DFT results

At the r²SCAN with HSE06 band edges level, a vacant sulfur site in hexagonal Na6MgS4 in P63mc (2b site at fractional coordinates 1/3, 2/3, 0.06, optimal growth conditions for forming this defect) (remark: further charges may be stable) shows a formation energy with Fermi level at valence band top (charge +2) of -3.34 eV, a formation energy with Fermi level at valence band top (charge +1) of -1.45 eV and a formation energy with Fermi level at valence band top (charge 0) of 1.17 eV. At the r²SCAN with HSE06 band edges level, a rubidium interstitial in orthorhombic RbHfF5 in Cmce (growth conditions giving the lowest defect formation energy) (remark: further charges may be stable) shows a formation energy with Fermi level at valence band top (charge +1) of -4.67 eV and a formation energy with Fermi level at valence band top (charge 0) of 2.73 eV. At the r²SCAN+rVV10 with HSE06 band edges level, interstitial Cr in zinc-blende InSb in F-43m (in the growth that favours it most) (remark: further charges may be stable) shows a formation energy with Fermi level at valence band top (charge +3) of 1.80 eV, a formation energy with Fermi level at valence band top (charge +2) of 1.15 eV and a formation energy with Fermi level at valence band top (charge +1) of 0.99 eV. At the r²SCAN with HSE06 band edges level, a vacant bismuth site in monoclinic Bi2(SeO3)3 in P21/c (Wyckoff 4e, fractional coordinates (0.33, 0.13, 0.69), defect formation energy minimized over allowed chemical potentials) shows a formation energy with Fermi level at valence band top (charge +2) of 2.86 eV and a formation energy with Fermi level at valence band top (charge -3) of 8.29 eV. At the r²SCAN+rVV10 with HSE06 band edges level, a substitutional terbium impurity at the silver site in monoclinic KAgHfTe2Se in P21/m (growth conditions giving the lowest defect formation energy) (remark: further charges may be stable) shows a formation energy with Fermi level at valence band top (charge +2) of 1.77 eV and a formation energy with Fermi level at valence band top (charge +1) of 2.05 eV. At the r²SCAN+rVV10 with HSE06 band edges level, a hydrogen interstitial in monoclinic NaBr·2H2O in P21/c (growth conditions giving the lowest defect formation energy) shows a formation energy with Fermi level at valence band top (charge +1) of -1.07 eV and a formation energy with Fermi level at valence band top (charge -1) of 5.74 eV. At the r²SCAN with HSE06 band edges level, a vacant zirconium site in orthorhombic CaZr2TeO8 in Cmmm (growth conditions giving the lowest defect formation energy) shows a formation energy with Fermi level at valence band top (charge +4) of 3.65 eV, a formation energy with Fermi level at valence band top (charge +3) of 4.23 eV, a formation energy with Fermi level at valence band top (charge +1) of 5.18 eV, a formation energy with Fermi level at valence band top (charge -1) of 7.59 eV, a formation energy with Fermi level at valence band top (charge -2) of 9.26 eV and a formation energy with Fermi level at valence band top (charge -3) of 11.80 eV. At the r²SCAN with HSE06 band edges level, a substitutional fluorine impurity at the oxygen site in trigonal ScAlTeO6 in P-31c (growth conditions giving the lowest defect formation energy) (remark: further charges may be stable) shows a formation energy with Fermi level at valence band top (charge +1) of -1.78 eV, a formation energy with Fermi level at valence band top (charge 0) of 1.91 eV and a formation energy with Fermi level at valence band top (charge -1) of 5.42 eV.